* SnCaBa2Se2S2 (space group P2/m): r2SCAN highest Γ-point phonon frequency of the simulation cell 209.6 cm^-1
* VInF3 (space group Pm-3m), -1% biaxial strain in the (111) plane: PET-OMat-S (machine-learned potential) highest Γ-point phonon frequency of the simulation cell 472.2 cm^-1, strain energy Es 0.821 meV per atom, avg. in-plane stress (+ = tension) -0.848 GPa
* SnGe3RuP4 (space group P1): HSE06 highest Γ-point phonon frequency of the simulation cell 409.6 cm^-1, formation energy referenced to the P1 phases of Ge4RuP4 and Sn4RuP4 33.99 meV per atom
* Te3SeO12 (space group P2): PBEsol highest Γ-point phonon frequency of the simulation cell 779.3 cm^-1, formation energy referenced to the Pnna phases of TeO3 and SeO3 7.390 meV per atom, direction-averaged hole mass mh (harmonic mean) 2.527 m₀
* Ca3Ga3Si2NbO14 (space group P321): PBEsol highest Γ-point phonon frequency of the simulation cell 973.4 cm^-1
* θ-MnN, +2.4% biaxial strain in the (001) plane: MACE-MPA-0 (machine-learned potential) highest Γ-point phonon frequency of the simulation cell 376.1 cm^-1, strain energy Es 6.612 meV per atom, avg. in-plane stress (+ = tension) 4.949 GPa
* Co4SiGe (space group P4/mmm): PET-OMat-S (machine-learned potential) highest Γ-point phonon frequency of the simulation cell 405.3 cm^-1, formation energy referenced to the Fm-3m phases of Co2Si and Co2Ge 2.091 meV per atom
* SnZn4SiO8 (space group I-4): r2SCAN highest Γ-point phonon frequency of the simulation cell 867.7 cm^-1